Calculated properties

1. SrAgScSe2S (Cmcm): r²SCAN field gradient Vzz (Ag) 1.03 ×10²¹ V/m², field gradient's asymmetry (Ag) 0.55, field gradient Vzz (Sr) 0.56 ×10²¹ V/m², field gradient's asymmetry (Sr) 0.77, quadrupole coupling size (Sr) 4.13 MHz, highest NQR line (Sr) 0.654 MHz
2. I4/mcm Ta2Ni(101)/P6_3mc AlN(10-10) interface: r²SCAN+rVV10 with HSE06 band edges (remark: this method failed a lab check: a barrier's change between two metals on one substrate) electron barrier 2.39 eV, hole barrier 3.26 eV
3. Ca2CrO3(PO4) (Cm): r²SCAN with spin–orbit coupling orbital moments (spins along b, Cr) -0.007 μB, orbital moments (spins along [1 0 0.18], Cr) -0.012 μB
4. low quartz (SiO2), carbon substituting for oxygen complexed with hafnium substituting for silicon: PBE0 (remark: C_O–Hf_Si(-2) has rearranged away from the named sites) binding energy (positive if they attract) (C_O(-2) + Hf_Si(0) → C_O–Hf_Si(-2)) 1.29 eV
5. CrNbMoO6 (C2/c): r²SCAN+U bulk modulus 224 GPa
6. ordered Hf0.5Zr0.5O2 (Pc), lanthanum substituting for hafnium complexed with tantalum substituting for hafnium, ordered mixed crystal: PBE0 (remark: some electrons of La_Hf–Ta_Hf(-3) may be the host's own) transition level above valence band (-2/-3) 5.58 eV
7. SrPd2Ag (R-3m): r²SCAN (remark: metallic, and in good metals electrons carry most of the heat) bulk over shear modulus 2.71, longitudinal sound speed 4.01 km/s, transverse sound speed 1.99 km/s, mean sound speed 2.24 km/s, Debye temperature 244 K, minimum lattice thermal conductivity 0.60 W/(m K)
8. RhZrTe2 (P2_1/c): r²SCAN+rVV10 field gradient Vzz (Rh) 7.81 ×10²¹ V/m², field gradient's asymmetry (Rh) 0.16, field gradient Vzz (Zr) 9.88 ×10²¹ V/m², field gradient's asymmetry (Zr) 0.50, quadrupole coupling size (Zr) 42.1 MHz, highest NQR line (Zr) 12.1 MHz
9. C15H11I2MnN3 (C2/c): r²SCAN+rVV10 energy above hull 183 meV/atom, cohesive energy 5.15 eV/atom, density 2.31 g/cm³, formation energy with spin-orbit coupling -0.081 eV/atom
10. CuGeAsSe (R3m): MACE-MPA-0 (machine-learned potential) lowest optical phonon at the zone centre (negative if imaginary) 59.93 cm⁻¹
11. Sr2CrO4Cl (Pbcm): r²SCAN+U effective density of valence states at 300 K 8.6e+20 per cm³, distance to the next valence band of its spin 0.00 eV, distance to the valence top of the other spin 2.06 eV
12. TaNiP (Pnma): r²SCAN with spin–orbit coupling (remark: The undoped crystal's own electrons and holes change the coefficient by 10 μV/K or more up to 10²¹ per cm³ at 300 K, up to 10²¹ at 600 K and up to 10²¹ at 900 K, and the second set's often at heavier doping and lower temperature too. Those values hang on the overlap, and on giving electrons and holes the same relaxation time. r2SCAN can close a real gap. HSE06 gives these bands no gap) undoped conductivity over relaxation time (c, 300 K) 59 ×10¹⁸ per Ω m s, undoped conductivity over relaxation time (c, 600 K) 75 ×10¹⁸ per Ω m s, undoped conductivity over relaxation time (c, 900 K) 95 ×10¹⁸ per Ω m s
13. Ba4IrGa3 (Pmm2): r²SCAN unscreened plasma energy of free electrons 2.04 eV, least unscreened plasma energy over polarisations 1.33 eV, lowest plasmon 9.53 eV, sunlight absorbed by an opaque piece 51 %, daylight through a 10 nm film 33 %, width of hyperbolic range 0.00 eV
14. NaZr3Te6 (P-3m1): r²SCAN+rVV10 volume 29.6 Å³ per atom
15. Cd2(SeO3)F2 (Pnma), at 300 kelvin: r²SCAN median free path (heat carriers) 26 nm, median speed (heat carriers) 1.9 km/s, median lifetime (heat carriers) 12 ps
16. 2H-WSe2: r²SCAN+D4 exfoliation energy 20.7 meV/Å², exfoliation energy without the dispersion term 4.19 meV/Å²